Simulation summary

We ran HSE on the scandium tantalum oxide ScTaO<sub>4</sub> (space group I-4m2) (-2.25% uniaxial strain along [001], other dimensions held) and found that its calculated band gap is 3.68 eV.
We ran r²SCAN with HSE06 band edges on O on F's site in Mg2(SeO3)F2 (space group Pnma) and found that its emission width at 300 K (electron capture at charge 0) is 0.71 eV.
We ran r²SCAN+rVV10 with HSE06 band edges on C2/c Ta<sub>2</sub>O<sub>5</sub> (100) with a R-3 La<sub>4</sub>Ti<sub>3</sub>O<sub>12</sub> (0001) overlayer and found that its valence offset (film less substrate) is 0.37 eV and its conduction offset (film less substrate) is 0.18 eV.
When RbHgPuCl6 (space group P-31c) is calculated with r²SCAN+U, the nearest neighbours (Hg–Cl) is 2.69 Å, the nearest neighbours (Pu–Cl) is 2.74 Å and the nearest neighbours (Rb–Cl) is 3.31 Å.